Within r2SCAN+rVV10, Cu3Au(111) on Al2O3(100) (β-gallia structure) is found to have an equilibrium interfacial distance d0 of 2.63 Å. the Au(001)/PbWO4(101) interface was studied in r2SCAN+rVV10, where its equilibrium interfacial distance d0 equals 2.56 Å. the Ta(110)/Y2O3(110) interface was studied in r2SCAN+rVV10, where its equilibrium interfacial distance d0 equals 2.26 Å. the Ir(111)/SnO2(110) interface was studied in r2SCAN+rVV10, where its equilibrium interfacial distance d0 equals 1.86 Å. Within r2SCAN+rVV10, the Nb(110)/MoO3(100) interface is found to have an equilibrium interfacial distance d0 of 1.09 Å. the Nb(110)/ZrSiO4(100) interface was studied in r2SCAN+rVV10, where its equilibrium interfacial distance d0 equals 1.80 Å. the TiAl(101)/La2SiO5(−101) interface was studied in r2SCAN+rVV10, where its equilibrium interfacial distance d0 equals 1.51 Å. Au(001) on ZrO2(100) (polar orthorhombic hafnia structure) was studied in r2SCAN+rVV10, where its equilibrium interfacial distance d0 equals 2.23 Å. Within r2SCAN+rVV10, the Al(001)/Ti-terminated Ti2AlN(0001) interface is found to have an equilibrium interfacial distance d0 of 2.18 Å. the Pd(111)/corundum-structured Al2O3(0001) interface was studied in r2SCAN+rVV10, where its equilibrium interfacial distance d0 equals 2.17 Å. the Cr(110)/HfSiO4(101) interface was studied in r2SCAN+rVV10, where its equilibrium interfacial distance d0 equals 2.00 Å. Within r2SCAN+rVV10, the Cr(110)/NaTaO3(001) interface is found to have an equilibrium interfacial distance d0 of 1.28 Å. the Sb(0001)/LaGaO3(100) interface was studied in r2SCAN+rVV10, where its equilibrium interfacial distance d0 equals 2.54 Å. the Rh(001)/HfSiO4(101) interface was studied in r2SCAN+rVV10, where its equilibrium interfacial distance d0 equals 2.05 Å. the Ni(111)/LiF(001) interface was studied in r2SCAN+rVV10, where its equilibrium interfacial distance d0 equals 2.60 Å. the Pt(111)/AlN(10−10) interface was studied in r2SCAN+rVV10, where its equilibrium interfacial distance d0 equals 2.17 Å. Within r2SCAN+rVV10, Mo(110) on MgTiO3(10−14) (ilmenite structure) is found to have an equilibrium interfacial distance d0 of 1.47 Å. the In(101)/TiO2-terminated SrTiO3(001) interface was studied in r2SCAN+rVV10, where its equilibrium interfacial distance d0 equals 2.55 Å. the V(110)/Ta2O5(111) interface was studied in r2SCAN+rVV10, where its equilibrium interfacial distance d0 equals 1.08 Å. Within r2SCAN+rVV10, K(110) on YF3(111) (β-YF3 structure) is found to have an equilibrium interfacial distance d0 of 1.71 Å. Within r2SCAN+rVV10, the Cu3Au(111)/LiTaO3(11−20) interface is found to have an equilibrium interfacial distance d0 of 1.67 Å.